ZnBeSe₂ (P3m1) / r²SCAN shifted to the HSE06 gap / static refractive index n(0) 2.39 / electronic dielectric constant 5.74 / refractive index at 589 nm 2.50 / long-wavelength Δn 0.056 / Δn at 589 nm 0.066 / νd 19
GdAsTe (Pnma) / r²SCAN+rVV10 / compression modulus 70 GPa